rhombohedral CaNi2Ga [R-3m, #166]
functional: r2SCAN
energy above hull (E_hull): 1 meV per atom
cohesive energy per atom: 3.94 eV/atom
electronic DOS g(EF): 0.51 per eV per atom
γ_bare: 4.84 mJ/(mol K²)
mass density: 6.14 g cm⁻³

perovskite-type YRh3B [Pm-3m, #221]
functional: r2SCAN
energy above hull (E_hull): 0.0 meV per atom
cohesive energy per atom: 6.15 eV/atom
electronic DOS g(EF): 0.60 per eV per atom
γ_bare: 7.10 mJ/(mol K²)
mass density: 9.32 g cm⁻³

tetragonal Co6Zn2CN [P4/mmm, #123]
functional: r2SCAN
energy above hull (E_hull): 78 meV per atom
cohesive energy per atom: 4.34 eV/atom
electronic DOS g(EF): 0.51 per eV per atom
γ_bare: 12.1 mJ/(mol K²)
mass density: 8.22 g cm⁻³

tetragonal Mg4NbPd5 [P4/mmm, #123]
functional: r2SCAN
energy above hull (E_hull): 27 meV per atom
cohesive energy per atom: 3.99 eV/atom
electronic DOS g(EF): 0.36 per eV per atom
γ_bare: 8.4 mJ/(mol K²)
mass density: 7.63 g cm⁻³

trigonal NaNpMoO6 [P-31c, #163]
functional: r2SCAN
energy above hull (E_hull): 151 meV per atom
cohesive energy per atom: 5.61 eV/atom
electronic DOS g(EF): 0.08 per eV per atom
γ_bare: 1.62 mJ/(mol K²)
mass density: 5.96 g cm⁻³
energy of formation including the spin-orbit interaction: -2.513 eV/atom

YInAl [P-6m2]
functional: r2SCAN
energy above hull (E_hull): 56 meV per atom
cohesive energy per atom: 3.90 eV/atom
electronic DOS g(EF): 0.38 per eV per atom
γ_bare: 2.70 mJ/(mol K²)
mass density: 5.56 g cm⁻³

monoclinic Hf3Al7 [C2/m, #12]
functional: r2SCAN
energy above hull (E_hull): 44 meV per atom
cohesive energy per atom: 4.86 eV/atom
electronic DOS g(EF): 0.37 per eV per atom
γ_bare: 8.8 mJ/(mol K²)
mass density: 6.97 g cm⁻³
energy of formation including the spin-orbit interaction: -0.438 eV/atom

orthorhombic Ba2Zn3 [Cmcm, #63]
functional: r2SCAN
energy above hull (E_hull): 33 meV per atom
cohesive energy per atom: 1.88 eV/atom
electronic DOS g(EF): 0.80 per eV per atom
γ_bare: 9.45 mJ/(mol K²)
mass density: 4.94 g cm⁻³

monoclinic CrGa2Al8 [C2/m, #12]
functional: r2SCAN
energy above hull (E_hull): 60 meV per atom
cohesive energy per atom: 3.46 eV/atom
electronic DOS g(EF): 0.34 per eV per atom
γ_bare: 8.8 mJ/(mol K²)
mass density: 3.91 g cm⁻³

orthorhombic Ni8Ga2P [Immm, #71]
functional: r2SCAN
energy above hull (E_hull): 79 meV per atom
cohesive energy per atom: 4.52 eV/atom
electronic DOS g(EF): 0.56 per eV per atom
γ_bare: 14.4 mJ/(mol K²)
mass density: 8.58 g cm⁻³

orthorhombic NiCuAuZn [Pmmm, #47]
functional: r2SCAN
energy above hull (E_hull): 15 meV per atom
cohesive energy per atom: 3.50 eV/atom
electronic DOS g(EF): 0.25 per eV per atom
γ_bare: 2.32 mJ/(mol K²)
mass density: 12.18 g cm⁻³
energy of formation including the spin-orbit interaction: -0.153 eV/atom

trigonal La2Ag6Zn [P-3m1, #164]
functional: r2SCAN
energy above hull (E_hull): 77 meV per atom
cohesive energy per atom: 3.15 eV/atom
electronic DOS g(EF): 0.62 per eV per atom
γ_bare: 13.14 mJ/(mol K²)
mass density: 8.42 g cm⁻³

monoclinic Ba2Pd6GeTe [C2/m, #12]
functional: r2SCAN
energy above hull (E_hull): 114 meV per atom
cohesive energy per atom: 4.17 eV/atom
electronic DOS g(EF): 0.33 per eV per atom
γ_bare: 7.8 mJ/(mol K²)
mass density: 8.04 g cm⁻³
energy of formation including the spin-orbit interaction: -0.685 eV/atom

monoclinic VMo2Cr6 [C2/m, #12]
functional: r2SCAN
energy above hull (E_hull): 113 meV per atom
cohesive energy per atom: 4.03 eV/atom
electronic DOS g(EF): 0.34 per eV per atom
γ_bare: 7.20 mJ/(mol K²)
mass density: 7.54 g cm⁻³

monoclinic Li3Cu4NiO8 [C2/m, #12]
functional: r2SCAN+U
energy above hull (E_hull): 55 meV per atom
electronic DOS g(EF): 0.28 per eV per atom
γ_bare: 10.4 mJ/(mol K²)
mass density: 5.30 g cm⁻³

rhombohedral Ca2Mg3Rh [R-3m, #166]
functional: r2SCAN
energy above hull (E_hull): 98 meV per atom
cohesive energy per atom: 2.65 eV/atom
electronic DOS g(EF): 0.30 per eV per atom
γ_bare: 4.26 mJ/(mol K²)
mass density: 2.98 g cm⁻³

rhombohedral Ta2CSe2 [R-3m, #166]
functional: r2SCAN+rVV10
energy above hull (E_hull): 0.0 meV per atom
cohesive energy per atom: 6.87 eV/atom
electronic DOS g(EF): 0.18 per eV per atom
γ_bare: 2.05 mJ/(mol K²)
mass density: 10.13 g cm⁻³
energy of formation including the spin-orbit interaction: -0.911 eV/atom

tetragonal FePt5Sb [P4/mmm, #123]
functional: r2SCAN
energy above hull (E_hull): 0.0 meV per atom
cohesive energy per atom: 5.41 eV/atom
electronic DOS g(EF): 0.31 per eV per atom
γ_bare: 5.04 mJ/(mol K²)
mass density: 16.38 g cm⁻³
energy of formation including the spin-orbit interaction: -0.284 eV/atom

tetragonal Cu2PdGeSe4 [I-42m, #121]
functional: r2SCAN
energy above hull (E_hull): 93 meV per atom
cohesive energy per atom: 3.48 eV/atom
electronic DOS g(EF): 0.58 per eV per atom
γ_bare: 10.96 mJ/(mol K²)
mass density: 5.94 g cm⁻³

cubic Ni5S8 [F-43m, #216]
functional: r2SCAN
energy above hull (E_hull): 59 meV per atom
cohesive energy per atom: 4.01 eV/atom
electronic DOS g(EF): 0.41 per eV per atom
γ_bare: 12.6 mJ/(mol K²)
mass density: 4.42 g cm⁻³

tetragonal VMoPd4 [P4/mmm, #123]
functional: r2SCAN
energy above hull (E_hull): 23 meV per atom
cohesive energy per atom: 4.63 eV/atom
electronic DOS g(EF): 0.65 per eV per atom
γ_bare: 9.12 mJ/(mol K²)
mass density: 10.74 g cm⁻³

monoclinic Sc3Ag4Ga2 [C2/m, #12]
functional: r2SCAN
energy above hull (E_hull): 67 meV per atom
cohesive energy per atom: 3.59 eV/atom
electronic DOS g(EF): 0.59 per eV per atom
γ_bare: 12.42 mJ/(mol K²)
mass density: 6.98 g cm⁻³

orthorhombic KNaAsSe3 [Cmcm, #63]
functional: r2SCAN+rVV10
energy above hull (E_hull): 35 meV per atom
cohesive energy per atom: 3.00 eV/atom
electronic DOS g(EF): 0.07 per eV per atom
γ_bare: 1.02 mJ/(mol K²)
mass density: 3.65 g cm⁻³

tetragonal Fe5GaAl2 [I4/mmm, #139]
functional: r2SCAN
energy above hull (E_hull): 92 meV per atom
cohesive energy per atom: 4.28 eV/atom
electronic DOS g(EF): 0.70 per eV per atom
γ_bare: 13.12 mJ/(mol K²)
mass density: 6.67 g cm⁻³